First-principles data

When ordered InP₀.₂As₀.₈ (I4̄m2, no. 119) is calculated with PBE, the cell volume V (20 atoms) is 579.6 Å³.

We ran r2SCAN+rVV10 on Ga₃IrTeS₂ (Cm, no. 8) and found that its cell volume (Z = 2) is 278.3 Å³ and its volume per atom is 19.88 Å³.

When ZnScZr₂ (P4mm, no. 99) is calculated with MACE-MPA-0 (machine-learned potential), the conventional cell volume is 84.41 Å³, the number of atoms in the cell is 4 and the volume per atom is 21.10 Å³.

We ran HSEsol on Ga4N3As (Pmm2) and found that its cell volume (Z = 1) is 106.7 Å³.

When Y₂ScInN₄ (P4/mmm, no. 123) is calculated with HSE06, the cell volume V is 106.6 Å³ and the number of formula units Z is 1.

We ran LDA on Rb₂HfCl₂I₄ (C2/m, no. 12) and found that its unit cell volume (Z = 2) is 600.1 Å³.

When TaNi₃ (Pm3̄n, no. 223) is calculated with MS1, the conventional cell volume (8 atoms) is 96.74 Å³ and the volume per atom is 12.09 Å³.

We ran PBEsol on Ti₄Mo₂CoNi (I4/mmm, no. 139) and found that its unit cell volume is 225.8 Å³ and its number of atoms in the cell is 16.

We ran MS1 on InGa2BP4 (Cm) and found that its unit cell volume (Z = 2) is 308.0 Å³ and its volume per atom is 19.25 Å³.

When ScIn3Se6 (R3m) is calculated with rVV10, the unit cell volume (hexagonal axes) is 784.8 Å³ and the number of formula units Z is 3.

We ran PBEsol+D3(BJ) on Ba₂AgAu₄As₃ (P4̄m2, no. 115) and found that its cell volume (10 atoms) is 218.3 Å³.

When TiVPd₂Si₄ (P4/mmm, no. 123) is calculated with LDA, the volume of the unit cell (8 atoms) is 105.6 Å³.

When orthorhombic IrSi is calculated with r²SCAN, the unit cell volume is 113.0 Å³ and the number of atoms in the cell is 8.

We ran r²SCAN on Ca₅Bi₂O₂ (P4/mmm, no. 123) and found that its cell volume V (Z = 1) is 217.8 Å³.

When Pb2Sn3HgS6 (Cm) is calculated with PBEsol, the unit cell volume is 581.9 Å³ and the number of formula units Z is 2.

When AgAlSiS₄ (I4̄, no. 82) is calculated with PBE, the cell volume V is 316.8 Å³, the number of formula units Z is 2 and the volume per atom is 22.63 Å³.